Calculated properties

## Zr2MnFe3 [R-3m, No. 166]
r2SCAN meta-GGA results
volume magnetization μ_0M: 0.91 T
spin polarisation P(E_F): 14 %

## KMoH2Cl8 [P-1, No. 2]
r²SCAN+U+rVV10 results
volume magnetization μ_0M: 0.038 T

## C22H20CuN4O6 [P-1, No. 2]
r²SCAN+rVV10 results
volume magnetization μ_0M: 0.024 T

## Sc6SiTe5 [C2/m, No. 12]
r2SCAN meta-GGA results
volume magnetization μ_0M: 0.038 T
spin polarisation P(E_F): 2 %